Computed values

When plutonium palladium silicide (PuPd2Si2) (space group I4/mmm, tetragonal) is calculated with MACE-MPA-0 (machine-learned potential) (remark: not the ground state), the cell volume is 174.1 Å³, the number of atoms in the cell is 10 and the volume per atom is 17.41 Å³.

We ran r²SCAN+U+rVV10 on magnesium manganese tin oxide (Mg2MnSnO6) (space group P-31c, trigonal) and found that its unit cell volume (20 atoms) is 210.0 Å³ and its volume per atom is 10.50 Å³.

We ran rev-vdW-DF2 on cesium gold telluride (CsAuTe) (space group Pmma, orthorhombic) and found that its volume of the unit cell (Z = 2) is 236.3 Å³.

When K4AgTeS2 (space group C2, monoclinic) is calculated with DFT (r2SCAN), the conventional cell volume is 1145 Å³ and the number of formula units Z is 4.

When ψ-Au3In2 is calculated with MACE-MPA-0 (machine-learned potential), the conventional cell volume (5 atoms) is 110.5 Å³ and the volume per atom is 22.10 Å³.

When La2O2Te (space group I4/mmm, tetragonal) is calculated with PET-OMat-S (machine-learned potential), the volume of the unit cell (Z = 2) is 226.1 Å³.

When Ru2NiSi6 (space group P-3m1) is calculated with DFT-PBE, the unit-cell volume (9 atoms) is 131.9 Å³.

We ran DFT-PBEsol on CsRbVF2Br4 (space group I-4m2, tetragonal) and found that its unit-cell volume is 549.5 Å³ and its number of atoms in the cell is 18.

When BiSeI (space group P21/m, monoclinic) is calculated with rVV10, the unit cell volume is 217.5 Å³, the number of atoms in the cell is 6 and the volume per atom is 36.25 Å³.

When CsRbBr2F2 (space group Cmcm) is calculated with DFT (LDA), the unit-cell volume (24 atoms) is 627.6 Å³.

We ran r²SCAN0 on zinc gold fluoride (Zn2AuF5) (space group Cmcm, orthorhombic) and found that its conventional cell volume is 412.2 Å³ and its number of atoms in the cell is 32.

When Ba2Rh4Ge2AsP (space group Amm2, orthorhombic) is calculated with r²SCAN+SOC, the unit cell volume (20 atoms) is 425.1 Å³.